Calculated properties

1. trigonal IrTa9Sb2 in P-3, no. 147: r²SCAN+rVV10 average volume per atom 17.8 Å³/atom
2. monoclinic TaYLi4O6 in C2, no. 5: r2SCAN average volume per atom 10.6 Å³/atom
3. rhombohedral VCe3Tl3Se8 in R-3m, no. 166: r²SCAN+rVV10 average volume per atom 30.6 Å³/atom
4. monoclinic NpCe2Tl3Se6 in C2/m, no. 12: r²SCAN+rVV10 average volume per atom 30.7 Å³/atom